First-principles data

formula & symmetry & case & theory & remark & result \\
\hline
CsK2Sc(PO4)2 & P-3m1 & - & DFT (r2SCAN) & - & first-order pressure coefficient of the electronic gap 24.2 meV/GPa; calculated bandgap volume deformation potential α$_{V}$ -1.52 eV; calculated direct-gap volume deformation potential a$_{V}$ -2.08 eV; bulk modulus B 62.9 GPa \\
Au3 Cs2 Sb3 & C2, monoclinic & - & r²SCAN+rVV10 & - & net magnetization 0.0 μB per atom \\
KGe2VCl8 & P-1 & - & r²SCAN+U+rVV10 & - & energy above the convex hull 57 meV/atom; mass per unit volume 2.83 g/cm³ \\
TeO3 & R-3c & (01-12) surface, ending in half a plane of O over O and Te, from the bulk band edges & hybrid DFT (HSE06) & - & surface ionisation energy 11.2 eV \\
dysprosium diselenide (DySe$_{2}$) & P4/nmm, tetragonal & p-type conduction & r²SCAN+SOC & The undoped crystal's own electrons and holes change the coefficient by 10 μV/K or more up to 10²⁰ per cm³ at 300 K, up to 10²¹ at 600 K and up to 10²¹ at 900 K, and the second set's often at heavier doping and lower temperature too. Those values hang on the overlap, and on giving electrons and holes the same relaxation time. r2SCAN can close a real gap & S (300 K, doping 1e+18 cm⁻³) 0 μV/K; S (300 K, doping 1e+19 cm⁻³) 0 μV/K; S (300 K, doping 1e+20 cm⁻³) 1 μV/K; S (300 K, doping 1e+21 cm⁻³) -1 μV/K \\
Au1 La2 Si1 & P2$_{1}$/m, monoclinic & - & DFT (r2SCAN) & - & V/N 27 Å3/atom \\
Dy1 Mg3 & Fm-3m, cubic & - & DFT (r2SCAN) & - & volume-normalized absorption cross section of a small nanosphere in water (400–700 nm) 18 μm²/μm³; volume-normalized absorption cross section of a small nanosphere in water (700–1350 nm) 4.7 μm²/μm³ \\
C2 Cr1 V4 Zr1 & Amm2, orthorhombic & superlattice, 1/1 stacking & DFT-PBEsol & - & formation energy -0.3 eV atom⁻¹ \\
interface of Ga$_{0.125}$Al$_{0.875}$N with Al$_{0.9375}$In$_{0.0625}$N, strained to AlN (0001) & - & - & HSE06+SOC & this method failed a lab check: barrier for holes & valence band offset ΔE$_{v}$ (positive if lower in Al0.9375In0.0625N) -0.134 eV \\
Ag8 Au2 Pt1 & Immm, orthorhombic & - & DFT (r2SCAN) & - & real permittivity ε′ at 633 nm -12; imaginary part of the dielectric function at 633 nm 9.5 \\
La5Ir2 & C2/c & neutral La vacancy, site 8f at 0.22 0.06 0.33, La-rich & DFT (r2SCAN) & - & formation energy before geometry optimization 2.59 eV \\
amorphous SiO$_{2}$-MgO (molar ratio 63:37) & - & - & r²SCAN with HSE06's shift & a learned potential made the glass & calculated Tauc gap energy E$_{T}$ 6.146 eV; index of refraction at 633 nm 1.555 \\
LiNdGe & P-62m & - & r²SCAN+SOC & The undoped crystal's own electrons and holes change the coefficient by 10 μV/K or more up to 10²⁰ per cm³ at 300 K, up to 10²⁰ at 600 K and up to 10²¹ at 900 K, and the second set's often at heavier doping and lower temperature too. Those values, of which some even have their sign reversed, hang on the overlap, and on giving electrons and holes the same relaxation time. r2SCAN can close a real gap. In the DFT code and without spin-orbit coupling, HSE06 gives these bands no gap & 300 K conductivity-to-relaxation-time ratio (undoped) 5.2 ×10¹⁸ per Ω m s; 600 K conductivity-to-relaxation-time ratio (undoped) 11 ×10¹⁸ per Ω m s; 900 K conductivity-to-relaxation-time ratio (undoped) 16 ×10¹⁸ per Ω m s \\
CaYCuTeS2 & Cmcm & - & DFT (r2SCAN) & - & calculated E$_{g}$^dir (with SOC) 0.78 eV \\
Hf1 Sb2 Sn4 Zr2 & C2, monoclinic & - & DFT (r2SCAN) & - & occupation n_5d per Hf atom 3.3; E$_{F}$-referenced center of mass of the occupied Hf 5d partial DOS -2.33 eV; occupation n_4d per Zr atom 3.3; E$_{F}$-referenced center of mass of the occupied Zr 4d partial DOS -2.13 eV; occupation n_5s per Sn atom 1.4; E$_{F}$-referenced center of mass of the occupied Sn 5s partial DOS -7.49 eV \\
Mg1 Nb1 Zn6 & P4/mmm, tetragonal & - & DFT (r2SCAN) & - & 11 component of the elastic stiffness tensor in Voigt notation 143 GPa; 12 component of the elastic stiffness tensor in Voigt notation 55.5 GPa; 13 component of the elastic stiffness tensor in Voigt notation 90.8 GPa; 33 component of the elastic stiffness tensor in Voigt notation 107 GPa; 44 component of the elastic stiffness tensor in Voigt notation 60.6 GPa; 66 component of the elastic stiffness tensor in Voigt notation 70.6 GPa \\
Co1 Ga2 Hf6 & P-62m, hexagonal & at a pressure of 12 GPa & DFT-PBEsol & - & V/N 17 Å3/atom \\
Ga3 Ni2 & P-3m1, trigonal & - & DFT (r2SCAN) & - & Tc with μ* = 0.10 0.00 K; Tc with μ* = 0.16 0.00 K \\
Mn1 O3 Sr2 & Immm, orthorhombic & +1% strain applied along the [010] axis & hybrid DFT (HSE06) & - & V/N 15 Å3/atom \\
2H-aluminum nitride & - & (Li$_{\mathrm{Al}}$ + Y$_{\mathrm{Al}}$) complex & DFT (r2SCAN) & the host may rearrange around Li_Al–Y_Al(+2) & complex binding energy ((Li$_{\mathrm{Al}}$-Y$_{\mathrm{Al}}$)$^{••}$ formed from Li$_{\mathrm{Al}}^{•}$ + Y$_{\mathrm{Al}}^{•}$, energy cost of separating the pair) 0.29 eV \\
Cu1 Sb3 Ti2 & P-4m2, tetragonal & shear strain of +5.4% between the [100] and [001] directions & PBEsol+DMFT & - & max. long-lived d moment (PM state) 0.239 μ_B; largest instantaneous d-shell magnetic moment 1.665 μ_B; mass enhancement m*/m 1.207 \\
C$_{28}$H$_{20}$Fe$_{2}$N$_{4}$O$_{20}$Sr & P-1, triclinic & - & r²SCAN+rVV10 & - & 24 component of the elastic stiffness tensor in Voigt notation 8.5 GPa; 25 component of the elastic stiffness tensor in Voigt notation 1.8 GPa; 26 component of the elastic stiffness tensor in Voigt notation 1.4 GPa; 34 component of the elastic stiffness tensor in Voigt notation -3.9 GPa; 35 component of the elastic stiffness tensor in Voigt notation -4.7 GPa; 36 component of the elastic stiffness tensor in Voigt notation -1.6 GPa \\
Cu3 F2 S2 & P2$_{1}$/c, monoclinic & - & DFT (r2SCAN) & - & occupation n_3d per Cu atom 9.4; E$_{F}$-referenced center of mass of the occupied Cu 3d partial DOS -2.61 eV; occupation n_3p per S atom 4.7; E$_{F}$-referenced center of mass of the occupied S 3p partial DOS -3.58 eV; occupation n_2p per F atom 5.7; E$_{F}$-referenced center of mass of the occupied F 2p partial DOS -5.19 eV \\
Ir2 Si1 & Pnma, orthorhombic & - & DFT-PBEsol & - & shear modulus G 121 GPa; modulus of elasticity in tension 321 GPa \\
Rb$_{8}$CmO$_{6}$ & P-1, triclinic & - & r²SCAN+rVV10 & - & energy above the convex hull 66 meV/atom; energy of cohesion 3.38 eV atom⁻¹; mass per unit volume 5.18 g/cm³; total magnetic moment 6 μB per formula unit; energy of formation including the spin-orbit interaction -1.527 eV atom⁻¹ \\
La6 S2 Se3 Si1(001) surface & C2/m, monoclinic & outermost layer half a plane of Se, subsurface La, S, La, Se and La & r²SCAN+rVV10 & - & E$_{vac}$ − E$_{F}$ 3.2 eV \\
Rh1 Ti2 & I4/mmm, tetragonal & +1% biaxial strain parallel to (100) & AM05 & - & V/N 15 Å3/atom \\
Br7 Cs1 Hg3 & C2/m, monoclinic & - & r²SCAN+rVV10 & - & formation energy -0.8 eV atom⁻¹ \\
In1 Ni2 Te3 & P-3m1, trigonal & - & r²SCAN+rVV10 & - & reflectivity (450 nm) 50 %; reflectivity (550 nm) 58 %; reflectivity (633 nm) 61 %; reflectivity (650 nm) 61 % \\
C$_{4}$H$_{6}$I$_{2}$N$_{2}$Zn & Cmcm, orthorhombic & at a pressure of 2 GPa & HSE06+D3(BJ) & doubtful & directionally averaged hole effective mass (harmonic mean) 0.804 m_0 \\
Ge1 Ni1 O3 & R32, rhombohedral & ordering with R32 symmetry, 75% of pairs unlike & PBEsol+DMFT & - & max. long-lived d moment (PM state) 1.878 μ_B; largest instantaneous d-shell magnetic moment 1.912 μ_B \\
Ni1 Ru1 Sc6 & I4/mmm, tetragonal & - & DFT (r2SCAN) & - & imaginary dielectric function ε$_{2}$ (interband only) at 0.5 eV 63; imaginary dielectric function ε$_{2}$ (interband only) at 0.75 eV 41; imaginary dielectric function ε$_{2}$ (interband only) at 1 eV 32; imaginary dielectric function ε$_{2}$ (interband only) at 1.25 eV 23; imaginary dielectric function ε$_{2}$ (interband only) at 1.5 eV 17; imaginary dielectric function ε$_{2}$ (interband only) at 2 eV 13 \\